Simulation summary

r2SCAN run on Hf2CrPt9 (space group P4/mmm) finished: elastic constant (C11) = 342 GPa, elastic constant (C12) = 194 GPa, elastic constant (C13) = 191 GPa, elastic constant (C33) = 343 GPa, elastic constant (C44) = 125 GPa, elastic constant (C66) = 131 GPa
r2SCAN run on Ga2SiS (space group I-42d) finished: elastic constant (C11) = 104 GPa, elastic constant (C12) = 54.4 GPa, elastic constant (C13) = 48.1 GPa, elastic constant (C33) = 110 GPa, elastic constant (C44) = 51.4 GPa, elastic constant (C66) = 56.1 GPa
r2SCAN run on Pd3Si (space group C2/m) finished: elastic constant (C44) = 39.0 GPa, elastic constant (C55) = 67.9 GPa, elastic constant (C66) = 62.9 GPa, elastic constant (C15) = 1.1 GPa, elastic constant (C25) = -11.4 GPa, elastic constant (C35) = -4.6 GPa
r2SCAN+rVV10 run on GeVTe6 (space group C2/m) finished: elastic constant (C11) = 29.3 GPa, elastic constant (C12) = 13.9 GPa, elastic constant (C13) = 11.0 GPa, elastic constant (C22) = 89.7 GPa, elastic constant (C23) = 17.8 GPa, elastic constant (C33) = 48.7 GPa
r2SCAN and HSE06 run on CrBeNd3S7 (space group P6_3) finished: elastic constant (C11) = 108 GPa, elastic constant (C12) = 30.5 GPa, elastic constant (C13) = 43.7 GPa, elastic constant (C33) = 103 GPa, elastic constant (C44) = 40.7 GPa
r2SCAN+U run on U3F12·H2O (space group Cm) finished: elastic constant (C44) = 32.0 GPa, elastic constant (C55) = 40.6 GPa, elastic constant (C66) = 58.2 GPa, elastic constant (C15) = -1.6 GPa, elastic constant (C25) = 12.7 GPa, elastic constant (C35) = 4.9 GPa
r2SCAN+rVV10 run on Bi4SnIn2Ba2 (space group C2/m) finished: elastic constant (C11) = 48.3 GPa, elastic constant (C12) = 19.0 GPa, elastic constant (C13) = 18.4 GPa, elastic constant (C22) = 68.9 GPa, elastic constant (C23) = 31.4 GPa, elastic constant (C33) = 37.2 GPa
r2SCAN run on Rh3CaB2 (space group P6/mmm) finished: elastic constant (C11) = 353 GPa, elastic constant (C12) = 143 GPa, elastic constant (C13) = 110 GPa, elastic constant (C33) = 429 GPa, elastic constant (C44) = 102 GPa
r2SCAN run on ordered Hg0.2Cd0.8O (space group I4/m) finished: elastic constant (C16) = -3.0 GPa
r2SCAN run on La2AgS4 (space group P21/c) finished: elastic constant (C44) = 22.3 GPa, elastic constant (C55) = 29.4 GPa, elastic constant (C66) = 29.2 GPa, elastic constant (C15) = -6.2 GPa, elastic constant (C25) = 5.3 GPa, elastic constant (C35) = 2.9 GPa
r2SCAN run on ZrRh2Si2 (space group I4/mmm) finished: elastic constant (C11) = 325 GPa, elastic constant (C12) = 147 GPa, elastic constant (C13) = 131 GPa, elastic constant (C33) = 359 GPa, elastic constant (C44) = 89.9 GPa, elastic constant (C66) = 148 GPa
r2SCAN run on PtK2S2 (space group Immm) finished: elastic constant (C44) = 14.4 GPa, elastic constant (C55) = 12.5 GPa, elastic constant (C66) = 25.4 GPa
r2SCAN run on Zr7O8N4 (space group P1) finished: elastic constant (C11) = 321 GPa, elastic constant (C12) = 167 GPa, elastic constant (C13) = 167 GPa, elastic constant (C22) = 324 GPa, elastic constant (C23) = 155 GPa, elastic constant (C33) = 318 GPa
r2SCAN+rVV10 run on MoO2F2 (space group Cmcm) finished: elastic constant (C44) = 24.8 GPa, elastic constant (C55) = 28.2 GPa, elastic constant (C66) = 36.6 GPa
r2SCAN run on GaPt2Pd8 (space group C2/m) finished: elastic constant (C46) = -3.9 GPa
r2SCAN run on LaCuF6 (space group R-3) finished: elastic constant (C15) = -17.7 GPa
r2SCAN+U run on InNi2GeO6 (space group P1) finished: elastic constant (C45) = -5.8 GPa, elastic constant (C46) = -15.8 GPa, elastic constant (C56) = -5.9 GPa
r2SCAN run on Ni5Co2 (space group C2/c) finished: elastic constant (C44) = 79.3 GPa, elastic constant (C55) = 134 GPa, elastic constant (C66) = 81.5 GPa, elastic constant (C15) = 9.1 GPa, elastic constant (C25) = -11.4 GPa, elastic constant (C35) = -1.7 GPa
r2SCAN run on AgBaF4 (space group Cmcm) finished: elastic constant (C44) = 9.4 GPa, elastic constant (C55) = 25.4 GPa, elastic constant (C66) = 4.3 GPa
r2SCAN run on ZnCuNiHf (space group F-43m) finished: elastic constant (C11) = 192 GPa, elastic constant (C12) = 137 GPa, elastic constant (C44) = 51.2 GPa
r2SCAN run on SrAgW2O8 (space group P-1) finished: elastic constant (C44) = 39.4 GPa, elastic constant (C55) = 51.4 GPa, elastic constant (C66) = 53.7 GPa, elastic constant (C14) = -13.8 GPa, elastic constant (C15) = -12.6 GPa, elastic constant (C16) = 7.2 GPa
r2SCAN run on Ca2Mg3Ag2 (space group C2/m) finished: elastic constant (C44) = 37.0 GPa, elastic constant (C55) = 17.5 GPa, elastic constant (C66) = 24.5 GPa, elastic constant (C15) = -0.2 GPa, elastic constant (C25) = 1.9 GPa, elastic constant (C35) = 6.2 GPa
r2SCAN run on In5Zn2Hf4 (space group P2/m) finished: elastic constant (C11) = 174 GPa, elastic constant (C12) = 59.6 GPa, elastic constant (C13) = 65.0 GPa, elastic constant (C22) = 176 GPa, elastic constant (C23) = 77.6 GPa, elastic constant (C33) = 172 GPa
r2SCAN+rVV10 run on Y4As2TeSe (space group P2/m) finished: elastic constant (C44) = 66.0 GPa, elastic constant (C55) = 65.9 GPa, elastic constant (C66) = 52.3 GPa, elastic constant (C15) = -23.4 GPa, elastic constant (C25) = 23.1 GPa, elastic constant (C35) = 0.9 GPa
r2SCAN run on TaCaF7 (space group P2_1/m) finished: elastic constant (C11) = 111 GPa, elastic constant (C12) = 41.8 GPa, elastic constant (C13) = 38.3 GPa, elastic constant (C22) = 87.9 GPa, elastic constant (C23) = 59.5 GPa, elastic constant (C33) = 113 GPa
r2SCAN+rVV10 run on C12H15ClN2O2S (space group P-1) finished: elastic constant (C45) = -3.0 GPa, elastic constant (C46) = 3.5 GPa, elastic constant (C56) = -2.2 GPa
r2SCAN run on CuTi3N (space group Cmcm) finished: elastic constant (C11) = 340 GPa, elastic constant (C12) = 116 GPa, elastic constant (C13) = 98.6 GPa, elastic constant (C22) = 258 GPa, elastic constant (C23) = 109 GPa, elastic constant (C33) = 338 GPa
r2SCAN run on ordered In0.5Al0.5P (space group I-42d) finished: elastic constant (C11) = 117 GPa, elastic constant (C12) = 60.1 GPa, elastic constant (C13) = 60.6 GPa, elastic constant (C33) = 117 GPa, elastic constant (C44) = 55.8 GPa, elastic constant (C66) = 55.5 GPa
r2SCAN run on Ni4ZrHf2As4 (space group Pm) finished: elastic constant (C46) = -0.4 GPa
r2SCAN run on Zn3AgF8 (space group Cm) finished: elastic constant (C44) = 8.1 GPa, elastic constant (C55) = 20.8 GPa, elastic constant (C66) = 14.1 GPa, elastic constant (C15) = 17.2 GPa, elastic constant (C25) = 6.5 GPa, elastic constant (C35) = -0.9 GPa
r2SCAN+U run on V2OF5 (space group P1) finished: elastic constant (C44) = 65.4 GPa, elastic constant (C55) = 69.4 GPa, elastic constant (C66) = 43.9 GPa, elastic constant (C14) = 42.0 GPa, elastic constant (C15) = -0.7 GPa, elastic constant (C16) = -2.4 GPa
r2SCAN+rVV10 run on La4SiBiTe2 (space group P2/m) finished: elastic constant (C11) = 96.2 GPa, elastic constant (C12) = 29.6 GPa, elastic constant (C13) = 43.6 GPa, elastic constant (C22) = 100 GPa, elastic constant (C23) = 44.4 GPa, elastic constant (C33) = 86.1 GPa